Calculated properties

linear response in PBEsol, with spin-orbit coupling run on Ta2Se (P4/nmm) finished: EPC constant λ calculated with SOC = 0.72